NiCs2Cl5 (P4/mmm) by Boltzmann equation in r2SCAN (remark: without scattering by spins) → highest-to-lowest directional ratio of lattice thermal conductivity κ_l at room temperature obtained by solving the BTE with r2SCAN force constants 1.91, lowest directional κ_L at room temperature (r2SCAN, phonon BTE) 0.46 W m⁻¹ K⁻¹, isotropic average of the lattice thermal conductivity at room temperature at the r2SCAN level 0.60 W m⁻¹ K⁻¹
MgMn2Sb2 (P-3m1) by Boltzmann equation in r2SCAN (remark: without scattering by spins) → highest-to-lowest directional ratio of lattice thermal conductivity κ_l at room temperature obtained by solving the BTE with r2SCAN force constants 1.16, lowest directional κ_L at room temperature (r2SCAN, phonon BTE) 1.41 W m⁻¹ K⁻¹, isotropic average of the lattice thermal conductivity at room temperature at the r2SCAN level 1.56 W m⁻¹ K⁻¹